Calculated properties

La$_2$IrO$_5$ in I4/m
functional: r²SCAN
energy above the ground-state hull: 29 meV per atom
E$_{coh}$: 6.32 eV atom⁻¹
calculated density: 7.62 g cm⁻³
energy of formation including the spin-orbit interaction: -2.688 eV atom⁻¹
SOC-corrected cohesive energy: 6.23 eV atom⁻¹

Au$_5$Bi$_2$Sb$_2$ in C2/m
functional: r2SCAN+rVV10
plasma frequency ω$_p$: 4.92 eV
root mean square (RMS) electron velocity on the Fermi surface: 7.76 ×10⁵ m/s
ρλ: 16.8 ×10⁻¹⁶ Ω m²
lowest Drude plasma frequency: 4.16 eV
max. plasma freq.: 5.53 eV
ρ$_{0λ}$ along the best axis: 13.4 ×10⁻¹⁶ Ω m²